{"compound": "Zr2PS2", "space_group": "R-3m, #166", "system": "(0001) face, top layer S, then Zr", "method": "r2SCAN+rVV10", "work of cleavage [meV/Å²]": 21.6, "mean in-plane tensile surface stress [N/m]": 0.0}
{"compound": "C9H4MnN2O4", "space_group": "P2_1/c, #14", "system": "(10-2) face, top layer OH, then H", "method": "r2SCAN+rVV10", "work of cleavage [meV/Å²]": 29.6, "mean in-plane tensile surface stress [N/m]": 0.2}
{"compound": "Bi2SbSe3", "space_group": "P-3m1, #164", "system": "(0001) face, top layer Se, then Bi, Se, Bi, Se and Sb", "method": "r2SCAN+rVV10", "work of cleavage [meV/Å²]": 19.0, "mean in-plane tensile surface stress [N/m]": 0.1}
{"compound": "Ta2Se", "space_group": "P4/nmm, #129", "system": "(001) face, top layer Se, then Ta", "method": "r2SCAN+rVV10", "work of cleavage [meV/Å²]": 34.2, "mean in-plane tensile surface stress [N/m]": 0.2}
{"compound": "β-TeO2", "space_group": "Pbca, #61", "system": "(001) face, top layer O, then Te", "method": "r2SCAN+rVV10", "work of cleavage [meV/Å²]": 29.4, "mean in-plane tensile surface stress [N/m]": 0.3}
{"compound": "Sm(NH2SO3)3·2H2O", "space_group": "P-1", "system": "(010) surface, ending in 3 H over NH2O", "method": "r2SCAN+rVV10", "remark": "4f levels left out", "work of cleavage [meV/Å²]": 32.2, "occupied surface-state level above the bulk VBM [eV]": 0.19, "offset of the empty surface band minimum below the bulk CBM [eV]": 0.12, "mean in-plane tensile surface stress [N/m]": 0.1}
{"compound": "Ge2Sb2S5", "space_group": "P-3m1, #164", "system": "(0001) face, top layer S, then Ge", "method": "r2SCAN+rVV10", "work of cleavage [meV/Å²]": 17.6, "mean in-plane tensile surface stress [N/m]": 0.2}